formula	symmetry	case	theory	remark	result
triclinic ZnMoO4	P-1	p-type carriers	HSE06 + SOC	The holes are so heavy that they may hop rather than move in bands, which the calculation assumes	S (600 K, doping 1e+18 cm⁻³) 789 μV K⁻¹; S (600 K, doping 1e+19 cm⁻³) 591 μV K⁻¹; S (600 K, doping 1e+20 cm⁻³) 392 μV K⁻¹; S (600 K, doping 1e+21 cm⁻³) 195 μV K⁻¹
tetragonal HfNbSi2As2	P4mm	-	DFT (r2SCAN)	-	resistivity–mean free path product along the worst axis 64.5 ×10⁻¹⁶ Ω m²
tetragonal MgBe3Se4	I-42m	-	r²SCAN+rVV10	-	crystallographic density D_x 3.99 g/cm3; energy above the convex hull of competing phases 59 meV/atom; cohesion energy 4.05 eV/atom
stannite Cu2CdSiTe4	-	(001)-oriented surface, top layer a half-occupied layer of Cu, then 2 Te, from the bulk band edges	hybrid DFT (HSE06)	-	surface electron affinity 3.64 eV